Simulation summary

monazite lanthanum phosphate by DFT-LDA => heat of formation -3.39 eV atom⁻¹; vs measured: formation enthalpy = -1912.5 kJ/mol (monoclinic, 298 K)